C9H6Br3N (P-1, triclinic)
functional: hybrid DFT (HSE06)
calculated smallest direct gap: 3.91 eV
bandgap calculated with spin–orbit coupling (SOC): 3.81 eV

RbV5S8 (Cm, monoclinic)
functional: DFT (r2SCAN)
⟨q_Bader⟩(Rb): 0.83 e
⟨q_Bader⟩(V): 1.51 e
⟨q_Bader⟩(S): -1.05 e

α-GaN, nitrogen vacancy diffusion, ion charge: -3, path: the easiest that leads in all three directions
functional: r2SCAN on a learned potential's paths
migration energy for three-dimensional diffusion: 2.85 eV

silicon(110) with a cobalt triantimonide (110) overlayer
functional: r2SCAN+rVV10 with HSE06 band edges
valence band offset of CoSb3 with respect to Si: 0.305 eV
conduction band offset of CoSb3 with respect to Si: -0.0170 eV

ordered Hf0.25Zr0.75O2 (P-1, triclinic), holes
functional: r2SCAN + spin-orbit coupling
600 K Seebeck coefficient when doped to 1e+18 carriers per cubic centimeter: 748 μV/K
600 K Seebeck coefficient when doped to 1e+19 carriers per cubic centimeter: 550 μV/K
600 K Seebeck coefficient when doped to 1e+20 carriers per cubic centimeter: 351 μV/K
600 K Seebeck coefficient when doped to 1e+21 carriers per cubic centimeter: 153 μV/K

La5YSn3 (P6_3/mcm, hexagonal)
functional: DFT (r2SCAN)
net magnetic moment μ: 0.5 μ_B/atom

CsP2SeO8 (C2/m, monoclinic)
functional: DFT (r2SCAN)
cell volume per atom: 15 A^3/atom

CoTeO3 (Pbca)
functional: DFT (r2SCAN)
maximum local moment m_max: 2.49 μ_B
magnetic polarization J: 0.00 T
E(lowest non-FM order) − E(FM): -14 meV per magnetic atom

Cu2CoSiS4 (Pmn2_1, orthorhombic)
functional: DFT (r2SCAN)
net magnetic moment μ: 0.0 μ_B/atom

AlxGa1−xSb (x = 0.875)–indium arsenide heterointerface on a (110) GaSb substrate
functional: HSE06 + spin-orbit coupling
conduction band offset of InAs with respect to Al0.875Ga0.125Sb: -1.407 eV
valence band offset of Al0.875Ga0.125Sb with respect to InAs: 0.284 eV
calculated band gap E_g of Al0.875Ga0.125Sb: 1.376 eV
calculated band gap E_g of InAs: 0.253 eV

Sc8Ti (I4/mmm, tetragonal)
functional: DFT (r2SCAN)
Drude plasma energy ħΩ_p: 2.03 eV
rms band velocity at the Fermi level: 1.91 ×10⁵ m/s
interconnect figure of merit ρλ: 24.5 ×10⁻¹⁶ Ω m²
lowest plasma frequency ω_p: 2.01 eV
Drude plasma energy (maximum over directions): 2.06 eV
resistivity × MFP along the best axis: 23.7 ×10⁻¹⁶ Ω m²

GdEr4Al15 (R-3m, rhombohedral)
functional: DFT (r2SCAN)
g(E_F): 0.27 per eV per atom